DFT results

Q: What does rev-vdW-DF2 give for Zn2SSe in Amm2?
A: The unit cell volume is 160.3 Å³, the number of formula units Z is 2 and the volume per atom is 20.04 Å³.